Computed values

hafnium copper carbide (Hf$_{4}$CuC$_{3}$) [P6$_{3}$/mmc, No. 194] | r2SCAN | reflectivity at 450 nm 45 % | reflectivity at 550 nm 47 % | reflectivity at 633 nm 48 % | reflectivity at 650 nm 48 %
intermetallic Mn$_{3}$Co$_{7}$ [P4/mmm, No. 123], (101)-oriented surface, 7.2 Å film | HSE06 (remark: not the ground state; doubtful: the run may have ended in a false, metastable or unconverged electronic or spin state) | electronic density of states near the Fermi level (within about 0.2 eV) 0.262 states/eV per atom | spin polarization near the Fermi level -1.19 %